According to DFT-r2SCAN, recoil-free γ-ray resonance absorption by tin-119 in BaNiSn3 [Pmn2_1] has a ⟨δ⟩ relative to CaSnO3 or SnO2 of 2.27 mm/s.

At the DFT-r2SCAN level, recoil-free γ-ray resonance absorption by tin-119 in Ir2Sn3 [C2/c] shows a ⟨δ⟩ relative to CaSnO3 or SnO2 of 1.90 mm/s.

At the DFT-r2SCAN level, recoil-free γ-ray resonance absorption by tin-119 in SrNi6Sn6 [Immm] shows a ⟨δ⟩ relative to CaSnO3 or SnO2 of 1.80 mm/s.

According to DFT-r2SCAN, recoil-free γ-ray resonance absorption by tin-119 in RhAuSn4 [Pbam] has a ⟨δ⟩ relative to CaSnO3 or SnO2 of 2.23 mm/s.